Compound  Space group  experiment  Functional  Result
La₂GeSi₂  Cmcm  -  r²SCAN+rVV10  volume per atom 23.6 Å3/atom
Pb₆MoO₆(BO₃)₂  Cmcm  Pb6MoO6(BO3)2 (phase not stated): density 7.546 g/cm³ (X-ray density, X-ray structure determination)  r²SCAN+rVV10  modulus of rigidity 15.5 GPa; elastic modulus (E) 41.6 GPa; ν 0.34; density 7.63 g/cc; bulk modulus B 44.4 GPa; elastic anisotropy index Aᵁ 2.4